At the r2SCAN+SOC level, Ru3Y2Ge5 (Ibam) (remark: The undoped crystal's own electrons and holes change the coefficient by 10 μV/K or more up to 10²⁰ per cm³ at 300 K, up to 10²¹ at 600 K and up to 10²¹ at 900 K, and the second set's often at heavier doping and lower temperature too. Those values hang on the overlap, and on giving electrons and holes the same relaxation time. HSE06 gives these bands no gap) shows an intrinsic σ/τ along c at 300 K of 69 ×10¹⁸ per Ω m s, an intrinsic σ/τ along c at 600 K of 81 ×10¹⁸ per Ω m s and an intrinsic σ/τ along c at 900 K of 87 ×10¹⁸ per Ω m s.
At the HSE06+SOC level, cubic double perovskite barium bismuthate shows an intrinsic conductivity normalised by the relaxation time τ at 300 K of 0.059 ×10¹⁸ per Ω m s, an intrinsic conductivity normalised by the relaxation time τ at 600 K of 1.6 ×10¹⁸ per Ω m s and an intrinsic conductivity normalised by the relaxation time τ at 900 K of 5.8 ×10¹⁸ per Ω m s.
According to r2SCAN+SOC, SnHgAg2Te3S (Cm) (remark: The undoped crystal's own electrons and holes change the coefficient by 10 μV/K or more up to 10¹⁸ per cm³ at 300 K, up to 10¹⁹ at 600 K and up to 10²⁰ at 900 K, and the second set's often at heavier doping and lower temperature too. Those values, of which some even have their sign reversed, hang on the gap, and on giving electrons and holes the same relaxation time. r2SCAN usually makes a gap too narrow. HSE06 gives these bands a gap of 0.43 eV) has a smallest principal value of intrinsic σ/τ at 300 K of 0.043 ×10¹⁸ per Ω m s, a smallest principal value of intrinsic σ/τ at 600 K of 0.58 ×10¹⁸ per Ω m s and a smallest principal value of intrinsic σ/τ at 900 K of 2.0 ×10¹⁸ per Ω m s.
According to r2SCAN+SOC, SrBiCuSe3 (P21/m) (remark: The undoped crystal's own electrons and holes change the coefficient by 10 μV/K or more up to 10¹⁸ per cm³ at 300 K, up to 10¹⁹ at 600 K and up to 10²⁰ at 900 K, and the second set's often at heavier doping and lower temperature too. Those values, of which some even have their sign reversed, hang on the gap, and on giving electrons and holes the same relaxation time. r2SCAN usually makes a gap too narrow. HSE06 gives these bands a gap of 0.93 eV) has an intrinsic conductivity normalised by the relaxation time τ at 300 K of 0.0076 ×10¹⁸ per Ω m s, an intrinsic conductivity normalised by the relaxation time τ at 600 K of 0.42 ×10¹⁸ per Ω m s and an intrinsic conductivity normalised by the relaxation time τ at 900 K of 1.7 ×10¹⁸ per Ω m s.
At the r2SCAN+SOC level, sodium pentasulfide (Na2S5) (Pnma) shows a σ_a/τ (undoped, 900 K) of 3.8e-05 ×10¹⁸ per Ω m s, a conductivity-to-relaxation-time ratio (undoped, b direction, 900 K) of 5.3e-05 ×10¹⁸ per Ω m s and an intrinsic σ/τ along c at 900 K of 4.9e-05 ×10¹⁸ per Ω m s.
According to HSE06+SOC, PtFeZr2Sb2 (I-42d) has an intrinsic conductivity normalised by the relaxation time τ at 900 K of 0.0014 ×10¹⁸ per Ω m s.
According to r2SCAN+SOC, As2P (C2/m) (remark: The undoped crystal's own electrons and holes change the coefficient by 10 μV/K or more up to 10¹⁸ per cm³ at 900 K, and the second set's often at heavier doping and lower temperature too. Those values hang on the gap, and on giving electrons and holes the same relaxation time. r2SCAN usually makes a gap too narrow. HSE06 gives these bands a gap of 1.47 eV) has an intrinsic conductivity normalised by the relaxation time τ at 600 K of 0.00016 ×10¹⁸ per Ω m s and an intrinsic conductivity normalised by the relaxation time τ at 900 K of 0.013 ×10¹⁸ per Ω m s.
At the HSE06+SOC level, CdAg2SiSe4 (I-42m) shows an intrinsic conductivity normalised by the relaxation time τ at 900 K of 0.0014 ×10¹⁸ per Ω m s.
At the r2SCAN+SOC level, Al3AsTe3 (Cm) (remark: The undoped crystal's own electrons and holes change the coefficient by 10 μV/K or more up to 10¹⁹ per cm³ at 900 K, and the second set's often at heavier doping and lower temperature too. Those values hang on the gap, and on giving electrons and holes the same relaxation time. r2SCAN usually makes a gap too narrow. HSE06 gives these bands a gap of 1.13 eV) shows an undoped electrical conductivity over relaxation time along the best-conducting direction at 600 K of 0.0049 ×10¹⁸ per Ω m s, an undoped electrical conductivity over relaxation time along the best-conducting direction at 900 K of 0.13 ×10¹⁸ per Ω m s, an undoped electrical conductivity over relaxation time along the second principal axis at 600 K of 0.0041 ×10¹⁸ per Ω m s, an undoped electrical conductivity over relaxation time along the second principal axis at 900 K of 0.10 ×10¹⁸ per Ω m s, a smallest principal value of intrinsic σ/τ at 600 K of 0.0012 ×10¹⁸ per Ω m s and a smallest principal value of intrinsic σ/τ at 900 K of 0.030 ×10¹⁸ per Ω m s.
At the HSE06+SOC level, CuLaSi (P63/mmc) shows an intrinsic conductivity normalised by the relaxation time τ at 300 K of 140 ×10¹⁸ per Ω m s, an intrinsic conductivity normalised by the relaxation time τ at 600 K of 140 ×10¹⁸ per Ω m s and an intrinsic conductivity normalised by the relaxation time τ at 900 K of 140 ×10¹⁸ per Ω m s.
According to HSE06+SOC, Ba5As2OS (Cmc21) has an intrinsic conductivity normalised by the relaxation time τ at 600 K of 7.5e-05 ×10¹⁸ per Ω m s and an intrinsic conductivity normalised by the relaxation time τ at 900 K of 0.0049 ×10¹⁸ per Ω m s.
According to r2SCAN+SOC, HgCu2GeTe3S (Cm) (remark: The undoped crystal's own electrons and holes change the coefficient by 10 μV/K or more up to 10²⁰ per cm³ at 300 K, up to 10²⁰ at 600 K and up to 10²⁰ at 900 K, and the second set's often at heavier doping and lower temperature too. Those values, of which some even have their sign reversed, hang on the overlap, and on giving electrons and holes the same relaxation time. r2SCAN can close a real gap. HSE06 gives these bands a gap of 0.27 eV) has an undoped electrical conductivity over relaxation time along the best-conducting direction at 300 K of 5.1 ×10¹⁸ per Ω m s, an undoped electrical conductivity over relaxation time along the best-conducting direction at 600 K of 6.9 ×10¹⁸ per Ω m s, an undoped electrical conductivity over relaxation time along the best-conducting direction at 900 K of 9.8 ×10¹⁸ per Ω m s, an undoped electrical conductivity over relaxation time along the second principal axis at 300 K of 4.4 ×10¹⁸ per Ω m s, an undoped electrical conductivity over relaxation time along the second principal axis at 600 K of 5.8 ×10¹⁸ per Ω m s and an undoped electrical conductivity over relaxation time along the second principal axis at 900 K of 8.1 ×10¹⁸ per Ω m s.
According to r2SCAN+SOC, hexagonal GST-147 (remark: The undoped crystal's own electrons and holes change the coefficient by 10 μV/K or more up to 10¹⁸ per cm³ at 300 K, up to 10¹⁹ at 600 K and up to 10²⁰ at 900 K, and the second set's often at heavier doping and lower temperature too. Those values hang on the gap, and on giving electrons and holes the same relaxation time. r2SCAN usually makes a gap too narrow. HSE06 gives these bands a gap of 0.10 eV) has a σ_a/τ (undoped, 600 K) of 2.1 ×10¹⁸ per Ω m s and a σ_a/τ (undoped, 900 K) of 4.8 ×10¹⁸ per Ω m s.
According to r2SCAN+SOC, Ba2Mg2Sb3 (C2/m) (remark: The undoped crystal's own electrons and holes change the coefficient by 10 μV/K or more up to 10¹⁸ per cm³ at 600 K and up to 10¹⁹ at 900 K, and the second set's often at heavier doping and lower temperature too. Those values hang on the gap, and on giving electrons and holes the same relaxation time. r2SCAN usually makes a gap too narrow. HSE06 gives these bands a gap of 0.68 eV) has a smallest principal value of intrinsic σ/τ at 300 K of 6.6e-05 ×10¹⁸ per Ω m s, a smallest principal value of intrinsic σ/τ at 600 K of 0.013 ×10¹⁸ per Ω m s and a smallest principal value of intrinsic σ/τ at 900 K of 0.079 ×10¹⁸ per Ω m s.
At the r2SCAN+SOC level, Sr2Sb2O2Se3 (C2/m) (remark: The undoped crystal's own electrons and holes change the coefficient by 10 μV/K or more up to 10¹⁸ per cm³ at 900 K, and the second set's often at heavier doping and lower temperature too. Those values hang on the gap, and on giving electrons and holes the same relaxation time. r2SCAN usually makes a gap too narrow. HSE06 gives these bands a gap of 1.12 eV) shows an undoped electrical conductivity over relaxation time along the best-conducting direction at 600 K of 0.0018 ×10¹⁸ per Ω m s, an undoped electrical conductivity over relaxation time along the best-conducting direction at 900 K of 0.063 ×10¹⁸ per Ω m s, an undoped electrical conductivity over relaxation time along the second principal axis at 600 K of 0.0017 ×10¹⁸ per Ω m s, an undoped electrical conductivity over relaxation time along the second principal axis at 900 K of 0.058 ×10¹⁸ per Ω m s, a smallest principal value of intrinsic σ/τ at 600 K of 0.00016 ×10¹⁸ per Ω m s and a smallest principal value of intrinsic σ/τ at 900 K of 0.0057 ×10¹⁸ per Ω m s.
At the HSE06+SOC level, tetradymite (Bi2Te2S) (R-3m) shows an intrinsic conductivity normalised by the relaxation time τ at 300 K of 0.032 ×10¹⁸ per Ω m s, an intrinsic conductivity normalised by the relaxation time τ at 600 K of 0.56 ×10¹⁸ per Ω m s and an intrinsic conductivity normalised by the relaxation time τ at 900 K of 1.9 ×10¹⁸ per Ω m s.